Simulation summary

Within r2SCAN+rVV10 shifted to the HSE06 gap, CdCs$_{2}$Br$_{2}$Cl$_{2}$ (space group I4/mmm, #139) is found to have a refractive index at long wavelengths of 1.75, an electronic permittivity of 3.06, a refractive index at 589 nm of 1.78, a birefringence at long wavelengths of 0.032, a birefringence at 589 nm of 0.037 and a Abbe number of 32.
Ti$_{7}$Zr$_{5}$O$_{24}$ (space group Pc, #7) was studied in DFT (r2SCAN), where its switching barrier upper bound equals 122 meV/atom, its polar well depth upper bound equals 122 meV/atom, its ideal switching field upper bound equals 63.5 MV/cm and its non-polar reference's energy above the crystal equals 122 meV/atom.
Cs2Pu2HfSe6 (space group C2/m) was studied in r2SCAN+rVV10, where its energy above hull equals 10 meV/atom, its cohesive energy equals 4.65 eV/atom, its density equals 6.23 g/cm³ and its formation energy with spin-orbit coupling equals -1.736 eV/atom.
Within DFT (r2SCAN), AgNiCaGe$_{2}$ (space group I-4m2, #119) is found to have a colour CIELAB (L*) of 68, a colour CIELAB (a*) of 2, a colour CIELAB (b*) of -10 and a colour CIELAB (C*) of 11.
Within DFT (r2SCAN), TiHf$_{2}$N$_{2}$ (space group C2/m, #12) is found to have a width of hyperbolic range of 0.00 eV and a mean interband ε2 from 800 to 2500 nm of 32.
Na3Sr2WO6 (space group C2/m) was studied in r2SCAN+U, where its volume equals 14 Å³/atom.
Within DFT (r2SCAN), CrAl7 (space group Fm-3m) is found to have a magnetisation of 0.33 T and a spin polarisation at Fermi level of 12 %.
Within DFT (r2SCAN), Sn$_{2}$PtMg (space group Cmcm, #63) is found to have an interband ε2 (0.5 eV) of 29, an interband ε2 (0.75 eV) of 45, an interband ε2 (1 eV) of 45, an interband ε2 (1.25 eV) of 45, an interband ε2 (1.5 eV) of 34 and an interband ε2 (2 eV) of 26.
MoLi$_{2}$SiN$_{4}$ (space group I-4, #82) was studied in r2SCAN with spin–orbit coupling, where its valence spin splitting equals 43 meV and its conduction spin splitting equals 0.00 meV.
$\mathrm{Vac_{N}}^{0}$ in Zr$_{5}$N$_{2}$ (space group P-1, #2) (supercell of 28 atoms) was studied in DFT (r2SCAN), where its density of states within about 0.4 eV of the Fermi level equals 0.697 states/eV per atom.
Within optPBE-vdW, AlWS$_{4}$ (space group Cmmm, #65) (remark: without LO-TO splitting) is found to have a highest zone-center phonon of 423 cm-1.
Within DFT (r2SCAN), Ra2BiAmO6 (space group C2/m) is found to have a distance to the next valence band of its spin of 0.25 eV.
Na$_{3}$OsO$_{6}$H$_{2}$ (space group P2$_{1}$/m, #11) was studied in DFT (r2SCAN), where its elastic constant (C46) equals 8.7 GPa.
Within r2SCAN, at 300 K with vibrations, Mn8Sn5 (space group Pnma) is found to have a volume at 300 K with vibrations by r2SCAN of 18.78 Å³ per atom.
Na$_{2}$CoPO$_{4}$F (space group P6$_{3}$/m, #176) was studied in hybrid DFT (HSE06), where its sizes of the largest moments within atomic spheres (Co) equals 2.62 μB.
Within DFT (r2SCAN), HfSc$_{6}$S$_{8}$ (space group Fm-3m, #225) is found to have a mean interband ε2 from 800 to 2500 nm of 10.
SnGaIn$_{2}$ (space group Fm-3m, #225) was studied in DFT (r2SCAN), where its interband ε2 (0.5 eV) equals 105, its interband ε2 (0.75 eV) equals 70, its interband ε2 (1 eV) equals 52, its interband ε2 (1.25 eV) equals 54, its interband ε2 (1.5 eV) equals 57 and its interband ε2 (2 eV) equals 19.
RBBF (space group R32, #155) was studied in DFT (r2SCAN), where its largest Pockels coefficient equals 0.49 pm/V, its largest n3r equals 1.61 pm/V and its largest n3r over the permittivity along the field equals 0.33 pm/V.
Within DFT (r2SCAN), Y$_{6}$P$_{2}$TeS$_{3}$ (space group C2/m, #12) is found to have an absorption of a small sphere in water (400 to 700 nm) of 22 μm²/μm³ and an absorption of a small sphere in water (700 to 1350 nm) of 19 μm²/μm³.
Within HSEsol, S substituting for C in Co3GaC (space group Pm-3m) (1 in 7) is found to have a density of states within about 0.4 eV of the Fermi level of 0.389 states/eV per atom.
Sn$_{2}$Cu$_{2}$Ni (space group P-6m2, #187) was studied in hybrid DFT (HSE06), where its lowest optical phonon at the zone centre (negative if imaginary) equals 86.13 cm⁻¹.
Within r2SCAN+U, Ru$_{2}$NiBa$_{3}$O$_{9}$ (space group P6$_{3}$/mmc, #194) is found to have a quadrupole coupling size (Ru) of 10.7 MHz and a highest NQR line (Ru) of 3.18 MHz.
Pd$_{7}$Se$_{4}$ (010) (P2$_{1}$2$_{1}$2) on top of TiO$_{2}$ (101) (P4$_{2}$/mnm) was studied in r2SCAN+rVV10, where its shortest distance across equals 2.15 Å and its interface dipole equals -0.11 eV.
Within r2SCAN+rVV10, BiSnZnSb (space group R3m, #160) is found to have a bulk modulus of 45 GPa.
NiFeTa$_{4}$ (space group I422, #97) was studied in DFT (r2SCAN), where its states at the Fermi level equals 0.83 per eV per atom.
Electrons in Ga$_{2}$Ca (space group P6$_{3}$/mmc, #194) was studied in r2SCAN with spin–orbit coupling (remark: The undoped crystal's own electrons and holes change the coefficient by 10 μV/K or more up to 10²¹ per cm³ at 300 K, up to 10²¹ at 600 K and up to 10²¹ at 900 K, and the second set's often at heavier doping and lower temperature too. Those values hang on the overlap, and on giving electrons and holes the same relaxation time. r2SCAN can close a real gap. HSE06 gives these bands no gap), where its Seebeck coefficient at 900 K (doping 1e+18 per cm³) equals -36 μV/K, its Seebeck coefficient at 900 K (doping 1e+19 per cm³) equals -37 μV/K, its Seebeck coefficient at 900 K (doping 1e+20 per cm³) equals -41 μV/K and its Seebeck coefficient at 900 K (doping 1e+21 per cm³) equals -59 μV/K.
Within r2SCAN+U+rVV10, FeK$_{6}$Cl$_{8}$ (space group Immm, #71) is found to have an electrons per atom (filled shells, K 3p) of 6.0, a band centre from the valence band top (filled shells, K 3p) of -12.38 eV, an electrons per atom (filled shells, Fe 3d) of 6.2, a band centre from the valence band top (filled shells, Fe 3d) of -3.46 eV, an electrons per atom (filled shells, Cl 3p) of 5.8 and a band centre from the valence band top (filled shells, Cl 3p) of -2.14 eV.
Within r2SCAN+rVV10, WP$_{2}$ (111) (Cmc2$_{1}$) on top of Te$_{2}$SO$_{7}$ (110) (Pmn2$_{1}$) (remark: this method failed a lab check: work of separation) is found to have a work of separation of 1.14 J/m².
Within HSE06 with spin–orbit coupling, electrons in sodium hydrazinidoborane (space group P2$_{1}$/c, #14) is found to have a Seebeck coefficient at 300 K (doping 1e+18 per cm³) of -594 μV/K, a Seebeck coefficient at 300 K (doping 1e+19 per cm³) of -397 μV/K, a Seebeck coefficient at 300 K (doping 1e+20 per cm³) of -208 μV/K and a Seebeck coefficient at 300 K (doping 1e+21 per cm³) of -65 μV/K.
amorphous B$_{68}$N$_{32}$ (density 3.021 g/cm³) was studied in r2SCAN+rVV10 (remark: a learned potential made the glass), where its harmonic heat capacity (100 K) equals 0.0936 J/(g K), its harmonic heat capacity (150 K) equals 0.253 J/(g K), its harmonic heat capacity (200 K) equals 0.456 J/(g K), its harmonic heat capacity (250 K) equals 0.667 J/(g K), its harmonic heat capacity (300 K) equals 0.867 J/(g K) and its harmonic heat capacity (400 K) equals 1.19 J/(g K).
Sc$_{4}$C$_{2}$PS (space group P-6m2, #187) was studied in DFT (r2SCAN), where its colour CIELAB (L*) equals 69, its colour CIELAB (a*) equals -4, its colour CIELAB (b*) equals -2 and its colour CIELAB (C*) equals 5.
Within r2SCAN+rVV10, C$_{2}$H$_{2}$N$_{4}$O$_{2}$ (space group P2$_{1}$/c, #14) is found to have an energy above hull of 525 meV/atom, a cohesive energy of 4.55 eV/atom and a density of 1.89 g/cm³.